DFT results

At the r2SCAN+rVV10 level, TaSrNaS<sub>4</sub> in P2<sub>1</sub>/m shows an average Bader charge of Na of 0.88 e, an average Bader charge of Sr of 1.58 e, an average Bader charge of Ta of 2.06 e and an average Bader charge of S of -1.13 e.
At the r2SCAN+rVV10 level, the tetragonal Si<sub>3</sub>Ge (110) [diamond structure (100)]/chalcopyrite MgGeP<sub>2</sub> (100) interface, fit 2 shows a d<sub>min</sub> across the interface of 2.32 Å.
At the PBEsol level, AgSrIBr<sub>5</sub> in P1 shows a v<sub>L</sub> (polycrystal) of 1.984 km/s, a v<sub>t</sub> (polycrystal) of 1.023 km/s and a Θ<sub>D</sub> (elastic) of 102.8 K.
According to LDA, Fe4Ni5 in I4/mmm (remark: doubtful: it includes the strain energy of another functional's geometry) has an E<sub>form</sub> of 0.04 eV per atom.